Within PET-OMat-S (machine-learned potential), PdHgIn$_4$ [P4/mmm] is found to have a volume of the conventional unit cell (Z = 1) of 155.3 Å³.
Within TM, CrAg$_3$ [Pm$\bar{3}$m] is found to have a volume of the conventional unit cell of 66.48 Å³ and a number of atoms in the cell of 4.
W$_3$Re$_3$Be$_2$Si [P$\bar{6}$2m] was studied in DFT (r2SCAN), where its volume of the conventional unit cell equals 119.6 Å³ and its number of formula units Z equals 1.
Within DFT (r2SCAN), Ta$_3$Zn$_2$Al$_{10}$ [C2/m] is found to have a volume of the conventional unit cell (30 atoms) of 474.6 Å³.
MgZr4InN2 [P-6m2] was studied in DFT (r2SCAN), where its volume of the conventional unit cell equals 142.5 Å³ and its number of atoms in the cell equals 8.
LaPd$_6$Si$_4$ [P$\bar{6}$m2] was studied in DFT (r2SCAN), where its volume of the conventional unit cell (11 atoms) equals 173.4 Å³ and its volume per atom equals 15.76 Å³.
Within DFT (LDA), GaB$_3$As$_3$Sb [P3m1] is found to have a volume of the conventional unit cell (8 atoms) of 131.1 Å³.
Within DFT (r2SCAN), Ba2SrTi3O9 [P4mm] is found to have a volume of the conventional unit cell of 189.4 Å³, a number of atoms in the cell of 15 and a volume per atom of 12.63 Å³.
Within DFT (r2SCAN), wurtzite-stannite Cu$_2$HgGeS$_4$ [Pmn2$_1$] is found to have a volume of the conventional unit cell (16 atoms) of 318.6 Å³ and a volume per atom of 19.91 Å³.
W$_2$TiSe$_4$Te$_2$ [P3m1] was studied in vdW-DF3-opt2, where its volume of the conventional unit cell (Z = 1) equals 205.9 Å³ and its volume per atom equals 22.88 Å³.
Within r²SCAN+rVV10, orthorhombic perovskite barium zirconium sulfide is found to have a volume of the conventional unit cell of 497.2 Å³ and a number of atoms in the cell of 20.
Within MS-B86bl, Ti2RuSi2 [P4/mbm] is found to have a volume of the conventional unit cell (10 atoms) of 146.0 Å³.
Within hybrid DFT (HSE06), CaHfSe$_3$ [P$\bar{1}$] is found to have a volume of the conventional unit cell of 275.4 Å³ and a number of formula units Z of 2.
Within DFT-PBEsol, Ag$_2$Al$_3$ [C2/m] is found to have a volume of the conventional unit cell (10 atoms) of 161.9 Å³.
Rb$_2$PtTe$_2$ [Immm] was studied in r²SCAN+SOC, where its volume of the conventional unit cell equals 353.9 Å³ and its number of atoms in the cell equals 10.
Within DFT (r2SCAN), Fe$_{13}$Zn$_3$ [Amm2] is found to have a volume of the conventional unit cell (32 atoms) of 386.2 Å³.
Ta2W3S8Se2 [Cm] was studied in r²SCAN+D3(BJ), where its volume of the conventional unit cell equals 571.2 Å³, its number of formula units Z equals 2 and its volume per atom equals 19.04 Å³.
Cs$_2$BaCdAs$_2$ [C2] was studied in DFT (r2SCAN), where its volume of the conventional unit cell (48 atoms) equals 1891 Å³.
aluminium tantalate [Cmmm] was studied in hybrid DFT (HSE06), where its volume of the conventional unit cell equals 123.6 Å³ and its number of atoms in the cell equals 12.
lead(IV) sulfide [P6$_3$mc] was studied in optB88-vdW, where its volume of the conventional unit cell (6 atoms) equals 145.7 Å³.
Within DFT-PBE, TaTiSiGe [Pm] is found to have a volume of the conventional unit cell (8 atoms) of 126.2 Å³.
zinc selenite [Pbca] was studied in HSE06+D3, where its volume of the conventional unit cell equals 526.8 Å³, its number of formula units Z equals 8 and its volume per atom equals 13.17 Å³.
lead zirconium oxide [Imma] was studied in DFT (r2SCAN), where its volume of the conventional unit cell (20 atoms) equals 283.0 Å³ and its volume per atom equals 14.15 Å³.
Hf$_8$Cr [I4/mmm] was studied in PET-OMat-S (machine-learned potential), where its volume of the conventional unit cell equals 381.7 Å³ and its number of formula units Z equals 2.
WMoTe$_4$ [P$\bar{6}$m2] was studied in DFT (LDA), where its volume of the conventional unit cell equals 142.9 Å³ and its number of formula units Z equals 1.
ScHf$_2$Cu$_3$ [P4/mmm] was studied in r²SCAN+SOC, where its volume of the conventional unit cell (6 atoms) equals 100.8 Å³.
CaNi$_4$Ge$_6$ [I$\bar{4}$2m] was studied in MACE-MPA-0 (machine-learned potential), where its volume of the conventional unit cell equals 353.5 Å³, its number of formula units Z equals 2 and its volume per atom equals 16.07 Å³.
Ba$_2$TiSnO$_6$ [P4/mmm] was studied in DFT (LDA), where its volume of the conventional unit cell (Z = 1) equals 130.9 Å³ and its volume per atom equals 13.09 Å³.
GaAlTe3 [Cc] was studied in PET-OMat-S (machine-learned potential), where its volume of the conventional unit cell (Z = 4) equals 662.2 Å³.
Within DFT (r2SCAN), beta-zinc oxalate is found to have a volume of the conventional unit cell of 145.3 Å³ and a number of atoms in the cell of 14.
Tl$_3$TmSb$_2$Se$_6$ [C2/m] was studied in r²SCAN+rVV10, where its volume of the conventional unit cell equals 674.6 Å³ and its number of atoms in the cell equals 24.
Within SCAN, GeSnSe2 [P4/mmm] is found to have a volume of the conventional unit cell of 98.41 Å³ and a number of formula units Z of 1.